Calculated properties

When ScRh4Zn3 (Im-3m) is calculated with r2SCAN, the density is 9.70 g/cm³, the cohesive energy is 4.42 eV/atom and the states at Fermi level is 0.39 per eV per atom. When LiAgPbO3 (C2/m) is calculated with r2SCAN, the density is 7.08 g/cm³, the energy above competing phases is 41 meV/atom and the cohesive energy is 3.68 eV/atom. We ran VASP (PBE) on As incorporated in Si(001) at ε = +1.2% under Sb exposure with Δμ(Sb) = −0.48 eV and found that its surface energy is 0.780 J/m², its clearing potential is -0.944 eV, its distance to a phase boundary is 0.42 eV and its segregation energy is -1.11 eV. When BaNi2 (P2_1/m) is calculated with r2SCAN, the theoretical band gap is 0.00 eV. We ran r2SCAN+rVV10 on TlCa2BiTe4 (Cmmm) and found that its density is 6.25 g/cm³, its energy above competing phases is 14 meV/atom and its cohesive energy is 3.54 eV/atom. When RbSr2Tl (Fm-3m) is calculated with r2SCAN, the density is 4.81 g/cm³, the energy above competing phases is 180 meV/atom and the cohesive energy is 1.73 eV/atom. When BaPbTi2O6 (I4mm) is calculated with r2SCAN, the volume is 13.0 Å³/atom. When MgAl2S4 (Pc) is calculated with r2SCANh, the net moment is 0.00 μB/atom. When HLuO2 (Pmn2_1) is calculated with PBE, the shear modulus (Hill average) is 62.87 GPa, the Young's modulus (Hill average) is 157.8 GPa, the Poisson's ratio (Hill average) is 0.255, the longitudinal speed of sound in a polycrystal is 4.970 km/s and the transverse speed of sound in a polycrystal is 2.851 km/s. When MgZnSe2 (R-3m) is calculated with PET-MAD-S 1.6 (machine-learned potential), the shear modulus (Hill average) is 31.51 GPa, the Young's modulus (Hill average) is 82.39 GPa, the elastic constant C11 is 120.8 GPa, the elastic constant C12 is 51.89 GPa, the elastic constant C13 is 41.67 GPa and the elastic constant C33 is 130.0 GPa. When Pt (Fm-3m) (uniaxial strain ε = +3% along [110]) is calculated with AM05+SOC, the density of states within about 0.2 eV of the Fermi level is 1.550 states/eV per atom, the mean Fermi velocity is 4.154 10⁵ m/s, the energy relative to the unstrained cell is 5.583 meV/atom and the uniaxial stress, positive in tension is 3.632 GPa. When selenium substituting for bromine (SeBr) in YBr2F (P6_3/mmc) is calculated with the study of a defect (r2SCAN+rVV10, against HSE06's band edges), the defect's classical barrier to capture is 0.99 eV and the peak energy of the acceptor's emission is 1.99 eV. When LaBi3O4Te2 (C2/m) is calculated with r2SCAN+D4, the density is 8.74 g/cm³. We ran a study of an altermagnet's splitting in HSE06 (with r2SCAN+U's k-mesh correction) on CoF3 (I4_1/amd) and found that its mean altermagnetic splitting in HSE06 is 0.045 eV. When CrAsO4 (Cmcm) is calculated with r2SCAN, the theoretical band gap is 1.97 eV. When K4SrU3O12 (Im-3m) is calculated with PBE, the net moment is 0.00 μB/atom. We ran r2SCAN+rVV10 on La2SeBr2 (R-3m) and found that its barrier to sliding is 1.36 meV/Å². When ThFe2SiC (Cmcm) is calculated with r2SCAN, the density is 8.65 g/cm³, the energy above competing phases is -18 meV/atom, the cohesive energy is 5.92 eV/atom and the states at Fermi level is 0.45 per eV per atom. When cubic BAs is calculated with r2SCAN (remark: doubtful: it includes the strain energy of another functional's geometry), the energy of formation is -0.11 eV/atom. We ran SevenNet-0 (machine-learned potential) on TiAgAl2 (I-4m2) and found that its lowest optical phonon at the zone centre (negative if imaginary) is 111.5 cm⁻¹. We ran r2SCAN+rVV10 on Rb3In2As3 (P-62m) and found that its energy of formation is -0.51 eV/atom. When CaPd5 (P6/mmm) is calculated with PET-OMAD-S (machine-learned potential), the shear modulus (Hill average) is 59.90 GPa, the Young's modulus (Hill average) is 156.5 GPa, the elastic constant C11 is 201.3 GPa, the elastic constant C12 is 88.50 GPa, the elastic constant C13 is 96.28 GPa and the elastic constant C33 is 260.0 GPa. We ran r2SCAN on SrAlSiN3 (Cc) and found that its volume is 12.2 Å³/atom. When BaZn (R-3m) is calculated with LDA, the volume is 30.1 Å³/atom.